{"compound": "Ho₆CoBi₂", "space_group": "P6̄2m", "method": "r2SCAN+rVV10", "states at the Fermi level per eV per atom of its element (Ho 5d)": 0.65, "states at the Fermi level per eV per atom of its element (Co 3d)": 0.30, "states at the Fermi level per eV per atom of its element (Bi 6s)": 0.008, "states at the Fermi level per eV per atom of its element (Bi 6p)": 0.075}
{"compound": "Mg2La", "space_group": "P63/mmc", "system": "Cd substituting for Mg (site 1 of 2), 1 in 24", "method": "r2SCAN+SOC", "remark": "doubtful: it includes the strain energy of another functional's geometry", "substitution energy [eV]": -0.47}
{"compound": "SrYMg₂Au₄", "space_group": "R3̄m", "method": "r2SCAN", "states at the Fermi level per eV per atom of its element (Sr 4d)": 0.66, "states at the Fermi level per eV per atom of its element (Y 4d)": 0.97, "states at the Fermi level per eV per atom of its element (Au 5d)": 0.050}
{"compound": "HgCdTe₂", "space_group": "P3m1", "system": "(101̄0) facet, top layer HgTe, then CdTe, from the bulk band edges", "method": "HSE06", "surface ionization energy [eV]": 5.52}
{"compound": "potassium gallium hydride (KGaH₄)", "space_group": "Pnma", "system": "conduction electrons", "method": "HSE06 + SOC", "highest power factor over relaxation time (300 K) [×10¹⁰ W/(m K² s)]": 22, "highest power factor over relaxation time (600 K) [×10¹⁰ W/(m K² s)]": 42, "highest power factor over relaxation time (900 K) [×10¹⁰ W/(m K² s)]": 54}
{"compound": "SrSi₇P₁₀", "space_group": "P1", "system": "silicon-on-phosphorus antisite (Si_P), Wyckoff 1a (0.92, 0.64, 0.16), at the chemical potential limit that most favors the defect", "method": "r2SCAN with HSE06 band edges", "formation energy with Fermi level in mid gap [eV]": 1.01}
{"compound": "LaIrI", "space_group": "P3̄m1", "method": "r2SCAN+rVV10", "nearest neighbours (Ir–Ir) [Å]": 2.52, "nearest neighbours (La–Ir) [Å]": 3.14, "nearest neighbours (La–I) [Å]": 3.33}
{"compound": "Na₂MgAlF₇ weberite", "system": "holes", "method": "HSE06 + SOC", "remark": "The holes are so heavy that they may hop rather than move in bands, which the calculation assumes", "highest power factor over relaxation time (300 K) [×10¹⁰ W/(m K² s)]": 11, "highest power factor over relaxation time (600 K) [×10¹⁰ W/(m K² s)]": 11, "highest power factor over relaxation time (900 K) [×10¹⁰ W/(m K² s)]": 9.1}
{"compound": "CrB4", "space_group": "Pnnm", "system": "(001) surface, 8.5 Å film", "method": "BEEF-vdW", "net magnetic moment [μB/atom]": 0.09}
{"compound": "SrCaNF", "space_group": "R3m", "system": "strontium vacancy (V_Sr)", "method": "r2SCAN with HSE06 band edges", "zero phonon line (electron capture at charge -1) [eV]": 1.67, "relaxation energy (electron capture at charge -1) [eV]": 0.66, "mean phonon energy (electron capture at charge -1) [meV]": 40, "lower bound on the Huang Rhys factor (electron capture at charge -1)": 16.3, "classical barrier to nonradiative capture (electron capture at charge -1) [eV]": 0.39, "emission peak if radiative (electron capture at charge -1) [eV]": 1.01}
{"compound": "La₂RhPd₃Al₄", "space_group": "P4̄m2", "method": "r2SCAN", "interband ε2 (3 eV)": 7.4, "interband ε2 (5 eV)": 6.2}
{"compound": "V3Cr3C", "space_group": "Fd-3m", "method": "r2SCAN", "net magnetic moment [μB/atom]": 0.00}